First-principles data

AuCu2Zn (space group Pmm2) | PBEsol | conventional cell volume: 53.30 Å³ | number of atoms in the cell: 4